Calculated properties

Within DFT (r2SCAN), Zn_Ga-H_i in wurtzite GaN in P6_3mc is found to have a pairing energy for Zn_Ga (q = -1) + H_i (q = +1) → (Zn_Ga–H_i) (q = 0) (positive means attraction) of 1.32 eV.
P_Si-V_Si in 4H-SiC was studied in hybrid DFT (HSE06) (remark: P_Si–v_Si can rearrange into a lower defect; v_Si can rearrange into a lower defect), where its pairing energy for EF = Ev + Eg/2 (positive means attraction) equals 0.59 eV and its pairing energy for neutral pair from neutral constituents (positive means attraction) equals 2.43 eV.
Hf_Zr-V_O in m-ZrO2 was studied in DFT (r2SCAN), where its pairing energy for Hf_Zr (q = 0) + V_O (q = +2) → (Hf_Zr–V_O) (q = +2) (positive means attraction) equals 0.02 eV, its pairing energy for Hf_Zr (q = 0) + V_O (q = +1) → (Hf_Zr–V_O) (q = +1) (positive means attraction) equals -0.05 eV, its pairing energy for Hf_Zr (q = 0) + V_O (q = 0) → (Hf_Zr–V_O) (q = 0) (positive means attraction) equals -0.03 eV and its pairing energy for Hf_Zr (q = 0) + V_O (q = -1) → (Hf_Zr–V_O) (q = -1) (positive means attraction) equals -0.05 eV.
F_i-H_i in baddeleyite-type HfO2 was studied in DFT (r2SCAN) (remark: F_i–H_i can rearrange into a lower defect; F_i can rearrange into a lower defect), where its pairing energy for F_i (q = -1) + H_i (q = +1) → (F_i–H_i) (q = 0) (positive means attraction) equals 0.68 eV and its pairing energy for F_i (q = -1) + H_i (q = -1) → (F_i–H_i) (q = -2) (positive means attraction) equals -0.08 eV.
Within DFT (r2SCAN), F_O-Si_Ga in ZnGaInO4 in P2/m (modeled as an ordered alloy) is found to have a pairing energy for F_O (q = +1) + Si_Ga (q = +1) → (F_O–Si_Ga) (q = +2) (positive means attraction) of -0.30 eV.
Within DFT (r2SCAN), C_O-Cu_i in alpha-Al2O3 (remark: a level of C_O–Cu_i may be missing) is found to have a pairing energy for C_O (q = 0) + Cu_i (q = +1) → (C_O–Cu_i) (q = +1) (positive means attraction) of 1.97 eV, a pairing energy for C_O (q = -1) + Cu_i (q = +1) → (C_O–Cu_i) (q = 0) (positive means attraction) of 2.08 eV and a pairing energy for C_O (q = -2) + Cu_i (q = +1) → (C_O–Cu_i) (q = -1) (positive means attraction) of 2.48 eV.
Within hybrid DFT (HSE06), Be on C's site next to S on C's site in C in Fd-3m is found to have a pairing energy for Be_C (q = -2) + S_C (q = +2) → (Be_C–S_C) (q = 0) (positive means attraction) of 6.09 eV and a pairing energy for Be_C (q = -2) + S_C (q = +1) → (Be_C–S_C) (q = -1) (positive means attraction) of 3.54 eV.
P_In-Zn_In in zinc-blende InP was studied in hybrid DFT (HSE06), where its pairing energy for P_In (q = +2) + Zn_In (q = -1) → (P_In–Zn_In) (q = +1) (positive means attraction) equals 0.57 eV, its pairing energy for P_In (q = +1) + Zn_In (q = -1) → (P_In–Zn_In) (q = 0) (positive means attraction) equals 0.34 eV and its pairing energy for P_In (q = 0) + Zn_In (q = -1) → (P_In–Zn_In) (q = -1) (positive means attraction) equals 0.08 eV.
Ga_Zn-Li_Zn in zincite (ZnO) was studied in hybrid DFT (HSE06) (remark: Li_Zn probably holds its hole too weakly here), where its pairing energy for EF = Ev + Eg/2 (positive means attraction) equals 0.54 eV and its pairing energy for n-type limit, EF = Ec (positive means attraction) equals 0.54 eV.
Within hybrid DFT (HSE06), Si_La-Zr_La in hexagonal La2O3 in P-3m1 is found to have a pairing energy for EF = Ev + Eg/2 (positive means attraction) of 0.30 eV.
V_O-H_i in cubic Y2O3 was studied in hybrid DFT (HSE06) (remark: the atom fills the vacancy), where its pairing energy for EF = Ev + Eg/2 (positive means attraction) equals 1.27 eV and its pairing energy for neutral pair from neutral constituents (positive means attraction) equals 3.09 eV.
Within hybrid DFT (HSE06), Si_Ga-H_i in zinc-blende GaP in F-43m is found to have a pairing energy for Si_Ga (q = +1) + H_i (q = +1) → (Si_Ga–H_i) (q = +2) (positive means attraction) of -0.31 eV and a pairing energy for Si_Ga (q = +1) + H_i (q = -1) → (Si_Ga–H_i) (q = 0) (positive means attraction) of 1.11 eV.
Within DFT (r2SCAN), F_O-V_Si in Si2N2O in Cmc2_1 (remark: v_Si(-3) may not be converged; v_Si can rearrange into a lower defect) is found to have a pairing energy for F_O (q = +1) + V_Si (q = -3) → (F_O–V_Si) (q = -2) (positive means attraction) of 4.68 eV.
H_i-H_i in α-SnO in P4/nmm was studied in DFT (r2SCAN), where its pairing energy for H_i (q = +1) + H_i (q = +1) → (H_i–H_i) (q = +2) (positive means attraction) equals 0.15 eV.
Be on B's site next to Be on B's site in BN in F-43m was studied in hybrid DFT (HSE06) (remark: a level of Be_B–Be_B(0) may be missing), where its pairing energy for p-type limit, EF = Ev (positive means attraction) equals 0.81 eV and its pairing energy for neutral pair from neutral constituents (positive means attraction) equals 0.81 eV.
Within DFT (r2SCAN), P_Ge-O_i in zinc-blende Si0.5Ge0.5 (modeled as an ordered alloy) is found to have a pairing energy for P_Ge (q = +1) + O_i (q = 0) → (P_Ge–O_i) (q = +1) (positive means attraction) of 0.31 eV.
Within hybrid DFT (HSE06), V_Al-V_O in rhombohedral AlLaO3 in R-3c (remark: a level of v_Al–v_O may be missing) is found to have a pairing energy for V_Al (q = -3) + V_O (q = +2) → (V_Al–V_O) (q = -1) (positive means attraction) of 1.89 eV, a pairing energy for V_Al (q = -3) + V_O (q = +1) → (V_Al–V_O) (q = -2) (positive means attraction) of 1.13 eV and a pairing energy for V_Al (q = -3) + V_O (q = 0) → (V_Al–V_O) (q = -3) (positive means attraction) of 0.35 eV.
Cl_Se-In_Zn in zinc-blende ZnSe in F-43m was studied in hybrid DFT (HSE06), where its pairing energy for Cl_Se (q = +1) + In_Zn (q = +1) → (Cl_Se–In_Zn) (q = +2) (positive means attraction) equals -0.58 eV and its pairing energy for Cl_Se (q = +1) + In_Zn (q = +1) + 2 e⁻ → (Cl_Se–In_Zn) (q = 0) (positive means attraction) equals 1.01 eV.
Within hybrid DFT (HSE06), F_O-N_O in rutile SnO2 (remark: F_O–N_O(+6) can rearrange into a lower defect; F_O–N_O(+6) may not be converged; the host may rearrange around F_O–N_O(+6); N_O(+5) can rearrange into a lower defect; N_O(+5) may not be converged; the host may rearrange around N_O(+5)) is found to have a pairing energy for F_O (q = +1) + N_O (q = +5) → (F_O–N_O) (q = +6) (positive means attraction) of -1.12 eV.
La_Zr-Si_Hf in ordered Hf0.5Zr0.5O2 in Pc (modeled as an ordered alloy) was studied in PBE0, where its pairing energy for La_Zr (q = -1) + Si_Hf (q = +1) → (La_Zr–Si_Hf) (q = 0) (positive means attraction) equals 0.74 eV and its pairing energy for La_Zr (q = -1) + Si_Hf (q = 0) → (La_Zr–Si_Hf) (q = -1) (positive means attraction) equals 0.82 eV.
Within PBE0, C_N-Li_Al in w-AlN (remark: C_N–Li_Al(+2) has rearranged away from the named sites; C_N–Li_Al can rearrange into a lower defect) is found to have a pairing energy for C_N (q = +1) + Li_Al (q = +1) → (C_N–Li_Al) (q = +2) (positive means attraction) of 4.30 eV.
Within hybrid DFT (HSE06), Ga_Ti-Mg_Ti in rutile TiO2 (remark: sensitive to the host's soft mode; Ga_Ti–Mg_Ti(0) may not be converged) is found to have a pairing energy for neutral pair from neutral constituents (positive means attraction) of 0.13 eV.
S_As-V_Ga in zinc-blende GaAs was studied in hybrid DFT (HSE06) (remark: v_Ga can rearrange into a lower defect), where its pairing energy for S_As (q = +1) + V_Ga (q = -1) → (S_As–V_Ga) (q = 0) (positive means attraction) equals 1.00 eV, its pairing energy for S_As (q = +1) + V_Ga (q = -2) → (S_As–V_Ga) (q = -1) (positive means attraction) equals 1.19 eV and its pairing energy for S_As (q = +1) + V_Ga (q = -3) → (S_As–V_Ga) (q = -2) (positive means attraction) equals 1.42 eV.
Within DFT (r2SCAN), B_Si-Na_i in alpha-quartz SiO2 in P3_221 (remark: the host may rearrange around B_Si–Na_i(-2); some electrons of B_Si–Na_i(-2) may be the host's own; the host may rearrange around Na_i(-1)) is found to have a pairing energy for B_Si (q = -1) + Na_i (q = -1) → (B_Si–Na_i) (q = -2) (positive means attraction) of 0.01 eV.